Calculated properties

PBEsol run on CaPtZnAl2 (I4mm) finished: unit cell volume (10 atoms) = 187.8 Å³, volume per atom = 18.78 Å³